At the r2SCAN+rVV10 level, orthorhombic dihydrogen monoxide [C222_1, No. 20] shows a ⟨q_Bader⟩(H) of 0.65 e and a ⟨q_Bader⟩(O) of -1.29 e.